HSE06 predicts that the Cu interstitial (Cu_i) in amorphous Sr20Ti20O60 (mean across sites) (remark: this method failed its lab check; a learned potential made the glass; only 1 of 6 sites gave a value) has an effective correlation energy U (charge +1) of 1.72 eV and an effective correlation energy U (charge 0) of -0.54 eV.